Calculations on Nb2Mn3Pt4 [C2/m] with DFT-r2SCAN yield a net magnetic moment per f.u. of 0.00 Bohr magnetons.